{"compound": "GdNbS4", "space_group": "C2/c", "method": "PBEsol", "volume of the unit cell [Å³]": 506.0, "number of atoms in the cell": 24, "volume per atom [Å³]": 21.08}
{"compound": "BiAsSe3", "space_group": "R3m", "method": "HSE06+D3", "volume of the unit cell (hexagonal axes) [Å³]": 364.2, "number of atoms in the cell": 15}
{"compound": "CuAuTe2", "space_group": "R-3m", "method": "WC", "unit cell volume (hexagonal axes) [Å³]": 261.8, "number of formula units Z": 3}
{"compound": "TiIr2Au", "space_group": "P4/mmm", "method": "r2SCAN", "unit cell volume [Å³]": 59.77, "number of formula units Z": 1}
{"compound": "ZrTiV4Mo6", "space_group": "C2/m", "method": "optPBE-vdW", "unit-cell volume (24 atoms) [Å³]": 371.2}
{"compound": "YSc2InC", "space_group": "P4/mmm", "method": "r2SCAN", "volume of the conventional unit cell (Z = 1) [Å³]": 102.3}
{"compound": "LiGa3As2S2", "space_group": "P-4m2", "method": "r2SCAN", "volume of the unit cell (Z = 1) [Å³]": 171.0, "volume per atom [Å³]": 21.37}
{"compound": "Zn7Ni8CrO16", "space_group": "C2/m", "method": "HSE06", "cell volume [Å³]": 608.0, "number of formula units Z": 2, "volume per atom [Å³]": 9.500}
{"compound": "Co3Pt2Ni3", "space_group": "R-3m", "method": "HSE06", "remark": "doubtful: the cell isn't fully relaxed", "cell volume (hexagonal axes) [Å³]": 315.3, "number of formula units Z": 3}
{"compound": "MoWO6", "space_group": "P4mm", "method": "PBE", "conventional cell volume (8 atoms) [Å³]": 115.9, "volume per atom [Å³]": 14.49}
{"compound": "Mg4ZnCdO6", "space_group": "C2/m", "method": "r²SCAN+D3(BJ)", "cell volume V [Å³]": 238.4, "number of formula units Z": 2}
{"compound": "Zr2Zn3Ga", "space_group": "Fmmm", "method": "PBEsol", "volume of the conventional unit cell [Å³]": 801.6, "number of atoms in the cell": 48}
{"compound": "LaPdSi3", "space_group": "I4mm", "method": "r2SCAN", "unit cell volume (Z = 2) [Å³]": 183.8, "volume per atom [Å³]": 18.38}
{"compound": "K2NiF4-type Rb2ZnF4", "method": "r²SCANh", "cell volume (14 atoms) [Å³]": 232.0, "volume per atom [Å³]": 16.57}
{"compound": "Sc4IrZn3", "space_group": "P4/mmm", "method": "r²SCAN+SOC", "unit cell volume [Å³]": 142.9, "number of atoms in the cell": 8, "volume per atom [Å³]": 17.86}
{"compound": "La2RhGe", "space_group": "Amm2", "method": "HISS", "volume of the unit cell [Å³]": 202.9, "number of formula units Z": 2, "volume per atom [Å³]": 25.36}